First-principles data

Na2SnCl6 (Fm-3m) by DFT (r2SCAN) → volume of the conventional unit cell (Z = 4) 945.5 Å³
zirconium molybdenum nitride ZrMoN₂ (P3̄m1) by DFT-PBEsol → volume of the conventional unit cell 43.19 Å³, number of atoms in the cell 4
calcium magnesium antimonide CaMg₅Sb₄ (P3̄m1) by rSCAN → volume of the conventional unit cell (10 atoms) 273.6 Å³
MoReS4 (Pm) by PBE+D3(BJ) → volume of the conventional unit cell 102.1 Å³, number of formula units Z 1
NaPF6 (R-3) by SevenNet-0 (machine-learned potential) → volume of the conventional unit cell (hexagonal axes, 24 atoms) 328.9 Å³, volume per atom 13.70 Å³
C₁₄H₁₄B₂N₂NiO₈S₄ (P1̄) by r²SCAN+rVV10 → volume of the conventional unit cell (Z = 1) 477.9 Å³
Ni2SbTe2 (P63/mmc) by MACE-MPA-0 (machine-learned potential) → volume of the conventional unit cell 218.4 Å³, number of formula units Z 2
cesium sodium plutonium bromide Cs₄NaPu₃Br₁₂ (Im3̄m) by r²SCAN+rVV10 → volume of the conventional unit cell (40 atoms) 1552 Å³
potassium neodymium promethium telluride K₂NdPmTe₄ (P2/m) by r²SCAN+rVV10 → volume of the conventional unit cell (8 atoms) 293.3 Å³
Y-Ni-Al compound Y₃Ni₂Al₉ (Immm) by DFT (r2SCAN) → volume of the conventional unit cell (Z = 2) 503.4 Å³
barium zirconium hafnium oxide Ba₂ZrHfO₆ (Fm3̄m) by SevenNet-0 (machine-learned potential) → volume of the conventional unit cell 604.5 Å³, number of formula units Z 4
Cu-Pd compound CuPd₃ (I4/mmm) by hybrid DFT (HSE06) → volume of the conventional unit cell 114.4 Å³, number of formula units Z 2